First-principles data

Sc₆As₂PS₃ (space group C2/m) by DFT-PBEsol -> cell volume (Z = 2) 436.2 Å³
MnFe₂Sn₂O₇(OH)₃ (space group Pmn2₁) by r²SCAN+U -> conventional cell volume (36 atoms) 345.6 Å³, volume per atom 9.600 Å³
Mg₄Al₄Si₃ (magnesium aluminum silicide) (space group Immm) by DFT-PBEsol -> volume of the unit cell (22 atoms) 396.4 Å³
In₂Ga₂Al₃P₇ (indium gallium aluminum phosphide) (space group I4̄m2) by SevenNet-l3i5 (machine-learned potential) -> cell volume V (28 atoms) 626.4 Å³, volume per atom 22.37 Å³